Calculated properties

the Ti-Cr-Pt compound TiCr₂Pt₉ in P4/mmm was studied in r2SCAN, where its elastic constant C13 equals 189.2 GPa, its elastic constant C33 equals 352.6 GPa, its elastic constant C44 equals 115.5 GPa, its largest spin moment on one atom equals 3.269 μB, its Poisson's ratio (Hill average) equals 0.318 and its longitudinal speed of sound in a polycrystal equals 4.633 km/s.
Within PBEsol, Rb2ZnSnTe4 in I-42m is found to have an elastic constant C13 of 8.16 GPa, an elastic constant C33 of 48.37 GPa, an elastic constant C44 of 7.95 GPa, a Poisson's ratio (Hill average) of 0.269, a longitudinal speed of sound in a polycrystal of 2.460 km/s and a transverse speed of sound in a polycrystal of 1.382 km/s.
MgTaCo6 in P4/mmm was studied in PBEsol, where its elastic constant C13 equals 178.0 GPa, its elastic constant C33 equals 238.4 GPa, its elastic constant C44 equals 116.0 GPa, its largest spin moment on one atom equals 1.615 μB, its Poisson's ratio (Hill average) equals 0.332 and its longitudinal speed of sound in a polycrystal equals 5.538 km/s.
Within PBEsol, Mg₂HgZnS₄ (magnesium mercury zinc sulfide) in P3m1 is found to have an elastic constant C13 of 44.54 GPa, an elastic constant C33 of 104.0 GPa, an elastic constant C44 of 16.58 GPa, a Poisson's ratio (Hill average) of 0.358, a longitudinal speed of sound in a polycrystal of 4.619 km/s and a transverse speed of sound in a polycrystal of 2.172 km/s.
BeMgSi2As4 in I-42m was studied in BEEF-vdW, where its elastic constant C13 equals 46.56 GPa, its elastic constant C33 equals 104.8 GPa, its elastic constant C44 equals 49.00 GPa, its Poisson's ratio (Hill average) equals 0.246, its longitudinal speed of sound in a polycrystal equals 5.660 km/s and its transverse speed of sound in a polycrystal equals 3.283 km/s.
CsNa₂Sb (cesium sodium antimonide) in R-3m was studied in PBEsol, where its elastic constant C13 equals 2.48 GPa, its elastic constant C33 equals 9.44 GPa, its elastic constant C44 equals 6.27 GPa, its Poisson's ratio (Hill average) equals 0.171, its longitudinal speed of sound in a polycrystal equals 2.616 km/s and its transverse speed of sound in a polycrystal equals 1.649 km/s.
Within PBEsol, ordered ZnZr₀.₅Ti₀.₅ in P4mm is found to have an elastic constant C13 of 91.67 GPa, an elastic constant C33 of 158.3 GPa, an elastic constant C44 of 72.04 GPa, a Drude plasma energy (mean over directions) of 4.118 eV, a Drude plasma energy (in the basal plane) of 4.562 eV and a Drude plasma energy (along c) of 3.040 eV.
Within r2SCAN, RbNaBa₂P₂ (rubidium sodium barium phosphide) in P-4m2 is found to have an elastic constant C13 of 14.61 GPa, an elastic constant C33 of 49.80 GPa, an elastic constant C44 of 5.93 GPa, a Poisson's ratio (Hill average) of 0.335, a longitudinal speed of sound in a polycrystal of 3.421 km/s and a transverse speed of sound in a polycrystal of 1.705 km/s.
Within PBEsol, SrCaBiI (strontium calcium bismuth iodide) in R3m is found to have an elastic constant C13 of 15.65 GPa, an elastic constant C33 of 32.63 GPa, an elastic constant C44 of 13.80 GPa, a Poisson's ratio (Hill average) of 0.266, a longitudinal speed of sound in a polycrystal of 2.844 km/s and a transverse speed of sound in a polycrystal of 1.605 km/s.
Within BEEF-vdW, NiWTe (nickel tungsten telluride) in P3m1 is found to have an elastic constant C13 of 60.66 GPa, an elastic constant C33 of 184.2 GPa, an elastic constant C44 of 18.42 GPa, a Poisson's ratio (Hill average) of 0.334, a longitudinal speed of sound in a polycrystal of 3.490 km/s and a transverse speed of sound in a polycrystal of 1.742 km/s.
HfZrTiS₆ (hafnium zirconium titanium sulfide) in P312 was studied in rVV10, where its elastic constant C13 equals 11.50 GPa, its elastic constant C33 equals 44.65 GPa, its elastic constant C44 equals 10.44 GPa and its Poisson's ratio (Hill average) equals 0.240.
BeCu₂Br₄ (beryllium copper bromide) in I-42m was studied in PBEsol, where its elastic constant C13 equals 26.90 GPa, its elastic constant C33 equals 45.21 GPa, its elastic constant C44 equals 20.95 GPa, its Poisson's ratio (Hill average) equals 0.302, its longitudinal speed of sound in a polycrystal equals 3.175 km/s and its transverse speed of sound in a polycrystal equals 1.690 km/s.
Within HSE06, W₂SnP (tungsten tin phosphide) in P4mm is found to have an elastic constant C13 of 116.0 GPa, an elastic constant C33 of 267.6 GPa, an elastic constant C44 of 130.0 GPa, a Poisson's ratio (Hill average) of 0.225, a longitudinal speed of sound in a polycrystal of 5.118 km/s and a transverse speed of sound in a polycrystal of 3.048 km/s.
Within BEEF-vdW, I₂SeSr₂ in R-3m is found to have an elastic constant C13 of 6.73 GPa, an elastic constant C33 of 17.68 GPa, an elastic constant C44 of 4.18 GPa and a Poisson's ratio (Hill average) of 0.272.
Within PBEsol, the Ta-Au-Pt-Ni compound TaAuPtNi in I-4m2 is found to have an elastic constant C13 of 200.4 GPa, an elastic constant C33 of 357.6 GPa, an elastic constant C44 of 114.2 GPa, a Drude plasma energy (mean over directions) of 3.406 eV, a Drude plasma energy (in the basal plane) of 3.816 eV and a Drude plasma energy (along c) of 2.383 eV.
mercury(II) hexafluorosilicate in R-3 was studied in PBEsol+D3, where its elastic constant C13 equals 43.85 GPa, its elastic constant C33 equals 96.77 GPa, its elastic constant C44 equals 30.82 GPa, its Poisson's ratio (Hill average) equals 0.336, its longitudinal speed of sound in a polycrystal equals 3.868 km/s and its transverse speed of sound in a polycrystal equals 1.922 km/s.
In experiments on ScAlO3 (Pnma), the longitudinal speed of sound is 9.25 km/s (polycrystal, bulk density 4.15 g/cm3) and the transverse speed of sound is 4.86 km/s (polycrystal, bulk density 4.15 g/cm3). ScAlO3 in R3c was studied in r2SCAN, where its elastic constant C13 equals 98.25 GPa, its elastic constant C33 equals 260.2 GPa, its elastic constant C44 equals 110.5 GPa, its Poisson's ratio (Hill average) equals 0.261, its longitudinal speed of sound in a polycrystal equals 9.164 km/s and its transverse speed of sound in a polycrystal equals 5.210 km/s.
Within PBEsol, In₂Ga₂Al₃P₇ (indium gallium aluminum phosphide) in R3m is found to have an elastic constant C13 of 42.84 GPa, an elastic constant C33 of 157.4 GPa, an elastic constant C44 of 37.44 GPa, a Poisson's ratio (Hill average) of 0.273, a Vickers hardness (empirical estimate) of 6.415 GPa and a longitudinal speed of sound in a polycrystal of 6.109 km/s.
Within r2SCAN, bismuth niobate in I4₁/amd is found to have an elastic constant C13 of 87.94 GPa, an elastic constant C33 of 239.2 GPa, an elastic constant C44 of 26.95 GPa, a Poisson's ratio (Hill average) of 0.372, a longitudinal speed of sound in a polycrystal of 5.166 km/s and a transverse speed of sound in a polycrystal of 2.335 km/s.